First-principles data

Ti3O2 (R-3c), (10-10) surface, ending in Ti3O2 over Ti3O2 by r2SCAN meta-GGA => specific surface energy 2.05 J/m2
ordered Mg0.6Hg0.4Se (I-4m2), (100) slab, 6.4 Å thick layer by HSE06 hybrid DFT => specific surface energy 0.37 J/m2
YMnCo4 (P-6m2), (11-21) surface by r2SCAN meta-GGA => specific surface energy 2.02 J/m2
Ga2Ni3Mn (P-3m1), (10-10) slab, 10.5 Å thick layer by HSE06 hybrid DFT (remark: doubtful: it includes the strain energy of another functional's geometry) => specific surface energy 1.65 J/m2
CaAg2C2O6 (R-3), (01-18) slab, top layer O, then AgO by r2SCAN meta-GGA => specific surface energy 0.32 J/m2
Li11N4H (P63mc), (10-10) slab by r2SCAN meta-GGA => specific surface energy 0.59 J/m2
NbLaO4 (P2/c), (010) slab, 11.3 Å thick layer by r2SCAN meta-GGA => specific surface energy 1.10 J/m2
CuAcSb2 (I4/mmm), (114) slab by DFT (PBEsol) => specific surface energy 0.84 J/m2
La3Ni2RhZn3 (P-62m), (11-21) surface, no spin by r2SCAN meta-GGA => specific surface energy 0.99 J/m2
NaPTeO5 (P-1), (100) slab, top layer TeO2, then O by r2SCAN meta-GGA => specific surface energy 0.37 J/m2
In7Cs2Sb (P-4m2), (001) slab by r2SCAN+rVV10 => specific surface energy 0.55 J/m2
AlMgLa3BaO8 (Amm2), (110) slab by r2SCAN meta-GGA => specific surface energy 1.11 J/m2
DyNiZn (P-62m), (20-21) surface, no spin by r2SCAN meta-GGA => specific surface energy 1.36 J/m2
NiFe2O4 (C2/m), (130) surface by r2SCAN+U (remark: may be polar) => specific surface energy 1.49 J/m2
Sc3Ni2Ga9 (Immm), (130) surface, no spin by r2SCAN meta-GGA => specific surface energy 1.19 J/m2
VOF (P41212), (001) slab, 9.1 Å thick layer by r2SCAN meta-GGA => specific surface energy 1.49 J/m2